Task: estimate the r²SCAN result for VK3O4 in Pnma.
Answer: mass density 2.66 g/cm^3, energy relative to competing phases -148 meV atom⁻¹ and crystal binding energy relative to isolated atoms 4.70 eV per atom

Q: What does r²SCAN give for MgLi2SbH in R3m?
A: The mass density is 2.64 g/cm^3, the energy relative to competing phases is 140 meV atom⁻¹ and the crystal binding energy relative to isolated atoms is 2.42 eV per atom.

Task: estimate the r²SCAN+rVV10 result for RbICl4 in C2/c.
Answer: mass density 3.21 g/cm^3, energy relative to competing phases -56 meV atom⁻¹ and crystal binding energy relative to isolated atoms 2.32 eV per atom

Q: What does r²SCAN+rVV10 give for MgRb3H5 in I4/mcm?
A: The mass density is 2.56 g/cm^3, the energy relative to competing phases is 20 meV atom⁻¹ and the crystal binding energy relative to isolated atoms is 2.09 eV per atom.

Q: What does r²SCAN give for LiCu3O3 in P4/nmm?
A: The mass density is 5.88 g/cm^3, the energy relative to competing phases is 40 meV atom⁻¹, the crystal binding energy relative to isolated atoms is 4.08 eV per atom and the D(E_F) is 0.17 per eV per atom.

Task: estimate the r²SCAN+rVV10 result for TlKCs2Br6 in Fm-3m.
Answer: mass density 4.26 g/cm^3, energy relative to competing phases 34 meV atom⁻¹ and crystal binding energy relative to isolated atoms 2.85 eV per atom

Task: estimate the r²SCAN+U result for Cr2RbF6 in I-4m2.
Answer: mass density 3.80 g/cm^3

Q: What does r²SCAN+rVV10 give for Cu3Br2Cl in C2/m?
A: The mass density is 5.12 g/cm^3 and the crystal binding energy relative to isolated atoms is 3.17 eV per atom.

Task: estimate the r²SCAN+rVV10 result for Sc4MgTl2S8 in P2/m.
Answer: mass density 4.47 g/cm^3, energy relative to competing phases 15 meV atom⁻¹ and crystal binding energy relative to isolated atoms 5.01 eV per atom

In the lab, SrSnO3 (orthorhombic, Pnma) shows a density of 6.56 g/cm³ (powder, X-ray density).
Q: What does r²SCAN give for tetragonal SrSnO3 in I4/mcm?
A: The mass density is 6.38 g/cm^3, the energy relative to competing phases is 7 meV atom⁻¹ and the crystal binding energy relative to isolated atoms is 5.19 eV per atom.

Experiment gives BeF2 (amorphous) a density of 1.986 g/cm³ (298 K). Experiment gives BeF2 (phase not stated) a cohesive energy of 5.13 eV per atom (heats of formation).
Q: What does GGA-PBE give for BeF2 in P3121?
A: The mass density is 1.72 g/cm^3, the energy relative to competing phases is -1921 meV atom⁻¹ and the crystal binding energy relative to isolated atoms is 5.27 eV per atom.

Experiment gives InBr (orthorhombic, Cmcm) a density of 4.96 g/cm³.
Q: What does r²SCAN+rVV10 give for InBr in I41/amd?
A: The mass density is 5.18 g/cm^3, the energy relative to competing phases is -18 meV atom⁻¹ and the crystal binding energy relative to isolated atoms is 2.80 eV per atom.

Q: What does r²SCAN give for NaMnGe2O6 in C2/c?
A: The mass density is 4.57 g/cm^3, the energy relative to competing phases is 4 meV atom⁻¹ and the crystal binding energy relative to isolated atoms is 4.85 eV per atom.

Task: estimate the r²SCAN result for Be5B2F16 in C2.
Answer: mass density 2.22 g/cm^3, energy relative to competing phases 13 meV atom⁻¹ and crystal binding energy relative to isolated atoms 5.29 eV per atom

Task: estimate the r²SCAN+rVV10 result for Zr2Hf2B2Cl3 in P-3m1.
Answer: mass density 6.83 g/cm^3, crystal binding energy relative to isolated atoms 6.05 eV per atom and D(E_F) 0.318 per eV per atom

Task: estimate the r²SCAN+rVV10 result for CoTa4Si in P4/mcc.
Answer: mass density 14.32 g/cm^3, crystal binding energy relative to isolated atoms 7.61 eV per atom and D(E_F) 0.71 per eV per atom

When Nb2MgBa3O9 (P-3m1) is measured, the density is 6.211 g/cm³ (hexagonal perovskite, ceramic, X-ray density).
Task: estimate the r²SCAN result for 1:2 ordered perovskite Nb2MgBa3O9.
Answer: mass density 6.18 g/cm^3, energy relative to competing phases -58 meV atom⁻¹ and crystal binding energy relative to isolated atoms 6.30 eV per atom

Q: What does GGA-PBE give for NiSc6Si3 in Cmcm (NM calculation)?
A: The mass density is 3.59 g/cm^3, the crystal binding energy relative to isolated atoms is 4.97 eV per atom and the D(E_F) is 0.76 per eV per atom.

Q: What does r²SCAN+U give for MnCrIr2O5F3 in P21/c?
A: The mass density is 7.87 g/cm^3, the energy relative to competing phases is 31 meV atom⁻¹ and the D(E_F) is 0.26 per eV per atom.

Task: estimate the r²SCAN result for Mn2Li3GeAs in P4mm.
Answer: mass density 4.10 g/cm^3 and crystal binding energy relative to isolated atoms 3.06 eV per atom

In experiments on SiO2 (P3121), the density is 2.65 g/cm³ (α-quartz (low quartz)) and the cohesive energy is 6.41 eV per atom (α-quartz).
Task: estimate the r²SCAN result for alpha-quartz SiO2 in P3121.
Answer: mass density 2.63 g/cm^3 and crystal binding energy relative to isolated atoms 6.47 eV per atom

Task: estimate the r²SCAN+rVV10 result for Cd2Cl3 in C2/m.
Answer: mass density 3.97 g/cm^3, energy relative to competing phases 53 meV atom⁻¹ and crystal binding energy relative to isolated atoms 2.55 eV per atom

Task: estimate the r²SCAN+D3 result for CuTe2I in P21/c.
Answer: mass density 5.89 g/cm^3 and energy relative to competing phases -24 meV atom⁻¹

Q: What does GGA-PBEsol give for Ba2MgMoN4 in P3121?
A: The mass density is 5.20 g/cm^3.

Task: estimate the r²SCAN+rVV10 result for AlZn3SbTe3 in R3m.
Answer: mass density 5.30 g/cm^3, energy relative to competing phases 32 meV atom⁻¹ and crystal binding energy relative to isolated atoms 2.82 eV per atom

When LiAlO2 (R-3m) is measured, the density is 3.4 g/cm³ (α, theoretical density).
Task: estimate the r²SCAN result for α-LiAlO2 in R-3m.
Answer: mass density 3.42 g/cm^3, energy relative to competing phases -83 meV atom⁻¹ and crystal binding energy relative to isolated atoms 5.68 eV per atom

Task: estimate the r²SCAN result for CoMnGe2 in P21.
Answer: mass density 8.26 g/cm^3, energy relative to competing phases 171 meV atom⁻¹, crystal binding energy relative to isolated atoms 3.93 eV per atom and D(E_F) 0.48 per eV per atom

Q: What does r²SCAN+rVV10 give for Ru2La2I in R-3m?
A: The mass density is 7.07 g/cm^3, the energy relative to competing phases is 1 meV atom⁻¹, the crystal binding energy relative to isolated atoms is 5.35 eV per atom and the D(E_F) is 0.37 per eV per atom.

Measurements on UNi2 (P63/mmc) find a density of 13.46 g/cm³ (C14).
Task: estimate the GGA-PBE result for UNi2 in P63/mmc.
Answer: mass density 13.61 g/cm^3, energy relative to competing phases 0 meV atom⁻¹, crystal binding energy relative to isolated atoms 5.51 eV per atom and D(E_F) 1.58 per eV per atom

Task: estimate the r²SCAN result for TbNi2Ge2 in I4/mmm.
Answer: mass density 8.79 g/cm^3 and D(E_F) 0.61 per eV per atom

Q: What does r²SCAN+rVV10 give for IrZr3Te3 in P63/m?
A: The mass density is 6.81 g/cm^3, the energy relative to competing phases is 203 meV atom⁻¹, the crystal binding energy relative to isolated atoms is 5.56 eV per atom and the D(E_F) is 0.84 per eV per atom.

Q: What does r²SCAN+U+rVV10 give for WFeCl6 in C2/c?
A: The mass density is 3.89 g/cm^3 and the energy relative to competing phases is -10 meV atom⁻¹.